Task: estimate the r²SCAN result for Sc2Si2O7 [P43212, tetragonal].
Answer: unit-cell volume 470.8 Å³ and number of formula units Z 4